Simulation summary

[DFT-r2SCAN] Co₄Ga₂Mn₇VZn₂ (P4̄2m, no. 111): unit cell volume (Z = 1) = 203.4 Å³
[DFT-r2SCAN] H₆K₂NaRh (P3̄m1, no. 164): unit cell volume = 165.0 Å³, number of atoms in the cell = 10
[DFT-PBEsol] SSeSn (Cc, no. 9): unit cell volume = 348.0 Å³, number of formula units Z = 4
[DFT-PBEsol] Ge3Si5 (Pm): unit cell volume = 168.8 Å³, number of formula units Z = 1, volume per atom = 21.10 Å³
[DFT-r2SCAN] AsCe₄S₃ (I4/mmm, no. 139): unit cell volume (Z = 2) = 407.8 Å³
[vdW-DF2] arsenic (P2₁/c, no. 14): unit cell volume = 112.3 Å³, number of atoms in the cell = 4
[DFT-PBE] Cu₄N₄Sn (P4̄3m, no. 215): unit cell volume = 111.1 Å³, number of formula units Z = 1, volume per atom = 12.35 Å³
[Stillinger-Weber (force field)] Zn5SSe2Te2 (Cm): unit cell volume = 490.4 Å³, number of formula units Z = 2